Calculated properties

When CaIn₂O₂ (space group P-3m1) is calculated with r²SCAN, the density is 5.15 g/cm³, the formation energy with respect to competing phases is 278 meV/atom, the cohesive energy of the solid is 4.15 eV/atom and the Fermi-level density of states is 0.24 per eV per atom.
When ordered Sc₀.₅Al₀.₅N (space group P4/mmm) (at a pressure of 8 GPa) is calculated with HSE06, the computed bandgap energy is 1.74 eV.
We ran r²SCAN with HSE06 band edges on Si on B's site in γ-BiB3O6 (space group P21/c) (site 4e at 0.32 0.66 0.79) and found that its unpaired-electron count n_unp at a net charge of +1 is 0.00, its unpaired-electron count n_unp at a net charge of 0 is 1 and its unpaired-electron count n_unp at a net charge of -1 is 0.00.
When p-type transport in cubic Dy₂O₃ is calculated with r²SCAN with spin–orbit coupling (remark: The holes are so heavy that they may hop rather than move in bands, which the calculation assumes), the thermopower at room temperature for a doping level of 1e+18 cm⁻³ is 752 μV/K, the thermopower at room temperature for a doping level of 1e+19 cm⁻³ is 553 μV/K, the thermopower at room temperature for a doping level of 1e+20 cm⁻³ is 355 μV/K and the thermopower at room temperature for a doping level of 1e+21 cm⁻³ is 159 μV/K.